formula & space group & case & theory & remark & result \\
\hline
low quartz (SiO$_{2}$) & - & S-Mg pair (S$_{O}$–Mg$_{Si}$) & hybrid DFT (HSE06) & shallow levels aren't counted & lower limit of the stable charge-state range -2 e \\
GaCl3 & R-3 & at 3 GPa & r2SCAN+D3(BJ) & - & lowest zone-centre optic mode frequency (negative when imaginary) 99.49 cm⁻¹ \\
Mn$_{2}$Ru$_{3}$Al & Cmmm & - & DFT (r2SCAN) & - & ρλ along the worst axis 24.7 ×10⁻¹⁶ Ω m² \\
Sc2Zr4N3S3 & C2/c & - & DFT (r2SCAN) & - & DOS at the Fermi level 0.37 per eV per atom \\
50Ta$_{2}$O$_{5}$–30Bi$_{2}$O$_{3}$–12Al$_{2}$O$_{3}$–8Nb$_{2}$O$_{5}$ glass (mol%) & - & - & r2SCAN+rVV10 & a learned potential made the glass & dens. 7.31 g/cm³ \\
cubic MgSe$_{2}$(100)/cubic ZnSe$_{2}$(100) junction & - & - & r2SCAN+rVV10 & - & work of separation (WoS) 0.894 J m-2; minimum interfacial distance 2.66 Å; interface dipole potential step ΔV -0.0960 eV \\
paramontroseite VO$_{2}$ & Pnma & under biaxial strain of -1.2% in the (010) plane & PBEsol+U & - & magnetic moment 0.3 μB/atom \\
Ta$_{2}$Ni$_{3}$S$_{8}$ & Pbam & - & DFT (r2SCAN) & - & mean vibrational wavenumber of the Ni sublattice 225 cm⁻¹; mean vibrational wavenumber of the Ta sublattice 150 cm⁻¹; mean vibrational wavenumber of the S sublattice 294 cm⁻¹ \\
NaPtUS3 & Cmcm & - & r2SCAN shifted to the HSE06 gap & - & theoretical absorption threshold measured from the band-gap energy 0.14 eV; direct absorption edge (α = 10 μm⁻¹) 1.37 eV; direct-transition absorption coefficient α(589 nm) 20 per μm; maximum theoretical PV efficiency for a 0.5-micrometer-thick absorber (direct absorption only) 28.2 % \\
ordered AuSn$_{0.5}$Ge$_{0.5}$ & R$\bar{3}$m & - & DFT (r2SCAN) & - & mass per unit volume 11.5 g/cm³ \\
Pt2CrTaO8 & Immm & - & r2SCAN+U & - & maximum local moment m$_{max}$ 2.42 Bohr magnetons; J$_{s}$ 0.00 T; energy gain of the FM state over the most stable alternative spin configuration -9 meV per magnetic atom \\
VAuGa & P4/nmm & - & DFT (r2SCAN) & - & B$_{0}$ 115 GPa \\
cubic LiCl(100)/wolframite InNbO$_{4}$(010) junction & - & - & r2SCAN+rVV10 & - & work of separation (WoS) 0.945 J m-2; minimum interfacial distance 1.95 Å; interface dipole potential step ΔV -0.0885 eV \\
MgCrO$_{3}$ & P$\bar{1}$ & - & r2SCAN+U & - & G-modulus 95.0 GPa; Young's modulus 242 GPa; Poisson's coefficient ν 0.27; mass per unit volume 4.21 g/cm³; bulk modulus 175 GPa; universal anisotropy index A^U 0.26 \\
AlVCl$_{6}$ & C2/c & - & r2SCAN+U+rVV10 & - & in-plane effective electron mass m*$_{e}$,∥ 12 m_e; conduction-band density-of-states effective mass 12 m_e; conduction-band effective DOS at room temperature 9.8e+20 per cm³; energy separation to the next conduction band of the same spin 0.00 eV; m$_{h}$* 11 m_e; in-plane hole effective mass m*$_{h}$,∥ 8.3 m_e \\
La$_{5}$Rh$_{4}$Si$_{10}$ & P4/mbm & - & DFT (r2SCAN) & - & DOS at the Fermi level 0.48 per eV per atom \\